Computed values

Crystal	Functional	Remark	Binding energy [meV/Å²]	Spacing [Å]	Interface dipole [eV]
CdCl₂/PdSe₂ van der Waals heterostructure	r2SCAN+rVV10	-	10.3	3.32	-0.0764
Mg(OH)₂/arsenene van der Waals heterostructure	r2SCAN+rVV10	-	12.2	2.64	-0.185
MoSSe/ZrSe₂ van der Waals heterostructure	r2SCAN+rVV10	-	15.8	3.45	-0.0918
MoSe₂/TeO₂ van der Waals heterostructure	r2SCAN+rVV10	-	16.14	3.153	0.074
CdCl₂/MoSi₂N₄ van der Waals heterostructure	r2SCAN+rVV10	-	14.2	3.27	0.00638
SiH/ZrS₂ van der Waals heterostructure	r2SCAN+rVV10	unreliable, as it has next to no gap	8.67	2.65	-0.0386
PtSeS/PdSe₂ van der Waals heterostructure	r2SCAN+rVV10	-	15.78	3.165	0.20